First-principles data

Formula	Space group	Theory	Result
InAl3P3Sb	P3m1	DFT-HSE06	conventional cell volume 190.5 Å³; number of formula units Z 1
Lu2In2Te3Se	R3m	DFT-r2SCAN	conventional cell volume (hexagonal axes) 760.8 Å³; number of formula units Z 3
Pb2Sn2SeS3	Cmmm	CAM-B3LYP	conventional cell volume (16 atoms) 440.8 Å³; volume per atom 27.55 Å³
RbCuHfSeS2	Cmcm	DFT-r2SCAN	conventional cell volume 570.5 Å³; number of formula units Z 4